Computed values

InGaSe2, sheet by PBE+rVV10L => directional harmonic mean hole mass ⟨1/mh*⟩⁻¹ 2.703 m0
Cs2 I1 P1 Rb2 (R-3m) by PBE => lowest zone-centre optic mode frequency (negative when imaginary) 29.88 cm-1